{"formula": "La5LiN10OSi4", "sg": "P1, no. 1", "xc": "HSE", "calculated direct band gap [eV]": 3.48}
{"formula": "Na3Sc2SmTe6", "sg": "C2/m, no. 12", "xc": "HSE", "remark": "4f levels left out", "calculated direct band gap [eV]": 2.25, "bandgap calculated with spin–orbit coupling (SOC) [eV]": 1.22, "calculated direct gap Eg,dir with spin-orbit coupling included [eV]": 1.96}
{"formula": "orthorhombic perovskite yttrium scandate", "xc": "HSE", "calculated direct band gap [eV]": 6.33}
{"formula": "Br6CeLa", "sg": "P-6, no. 174", "xc": "HSE", "calculated direct band gap [eV]": 4.38}
{"formula": "CrO6OsSr2", "sg": "R-3, no. 148", "xc": "r²SCAN+U", "calculated direct band gap [eV]": 1.77}
{"formula": "CuRbS2TeZr", "sg": "Cmcm, no. 63", "xc": "HSE", "calculated direct band gap [eV]": 0.37, "bandgap calculated with spin–orbit coupling (SOC) [eV]": 0.32, "calculated direct gap Eg,dir with spin-orbit coupling included [eV]": 0.32}
{"formula": "HgMnO6Te", "sg": "P312, no. 149", "xc": "r²SCAN", "calculated direct band gap [eV]": 1.96}
{"formula": "C20H18B2N2O12", "sg": "P-1, no. 2", "xc": "HSE", "calculated direct band gap [eV]": 4.16, "bandgap calculated with spin–orbit coupling (SOC) [eV]": 4.13}
{"formula": "HgBeSe2", "sg": "Pca21", "xc": "r²SCAN+rVV10", "calculated direct band gap [eV]": 1.44}
{"formula": "cubic cesium lead bromide", "sg": "Pm-3m, no. 221", "xc": "HSE", "calculated direct band gap [eV]": 2.13, "bandgap calculated with spin–orbit coupling (SOC) [eV]": 0.82, "calculated direct gap Eg,dir with spin-orbit coupling included [eV]": 0.82}
{"formula": "MoO6WZn2", "sg": "P2_1/c, no. 14", "xc": "r²SCAN+U", "calculated direct band gap [eV]": 1.37, "bandgap calculated with spin–orbit coupling (SOC) [eV]": 1.38}
{"formula": "CsNa3O12Pa4", "sg": "Im-3, no. 204", "xc": "HSE", "calculated direct band gap [eV]": 5.14, "bandgap calculated with spin–orbit coupling (SOC) [eV]": 4.35, "calculated direct gap Eg,dir with spin-orbit coupling included [eV]": 4.46}